1. Al2Ca3N4 (P2_1/c): r²SCAN second-order elastic constant C44 79.7 GPa, second-order elastic constant C55 87.1 GPa, second-order elastic constant C66 81.3 GPa, second-order elastic constant C15 7.9 GPa, second-order elastic constant C25 -18.1 GPa, second-order elastic constant C35 3.1 GPa
2. V4Mo3Ru (Pmmm): r²SCAN second-order elastic constant C11 445 GPa, second-order elastic constant C12 150 GPa, second-order elastic constant C13 143 GPa, second-order elastic constant C22 378 GPa, second-order elastic constant C23 216 GPa, second-order elastic constant C33 386 GPa
3. C8H8Cu3Na2O16 (P-1): r2SCAN+rVV10 second-order elastic constant C11 36.6 GPa, second-order elastic constant C12 10.7 GPa, second-order elastic constant C13 14.7 GPa, second-order elastic constant C22 23.9 GPa, second-order elastic constant C23 18.5 GPa, second-order elastic constant C33 45.5 GPa
4. SrMnGe2 (P21/m): r²SCAN second-order elastic constant C46 1.3 GPa
5. La2NiPt (P2_1/m): r²SCAN second-order elastic constant C11 88.8 GPa, second-order elastic constant C12 68.7 GPa, second-order elastic constant C13 60.0 GPa, second-order elastic constant C22 92.1 GPa, second-order elastic constant C23 61.6 GPa, second-order elastic constant C33 97.7 GPa
6. ErNaP2S6 (P-1): r²SCAN second-order elastic constant C44 24.0 GPa, second-order elastic constant C55 15.1 GPa, second-order elastic constant C66 14.4 GPa, second-order elastic constant C14 -3.8 GPa, second-order elastic constant C15 3.2 GPa, second-order elastic constant C16 -1.8 GPa
7. Ba2GaLaSe5 (P-1): r2SCAN+rVV10 second-order elastic constant C45 -1.3 GPa, second-order elastic constant C46 -0.5 GPa, second-order elastic constant C56 0.2 GPa
8. Mn4O7 (P-1): r2SCAN+U second-order elastic constant C24 -41.1 GPa, second-order elastic constant C25 -12.5 GPa, second-order elastic constant C26 -24.8 GPa, second-order elastic constant C34 -13.0 GPa, second-order elastic constant C35 6.4 GPa, second-order elastic constant C36 3.2 GPa